First-principles data

EuF3 [Pnma] by PBEsol → highest spin magnetic moment among all atomic sites 5.984 Bohr magnetons
LiMn$_{2}$GaO$_{4}$ [I$\bar{4}$2m, #121] by mBJ (remark: not the ground state) → highest spin magnetic moment among all atomic sites 4.441 Bohr magnetons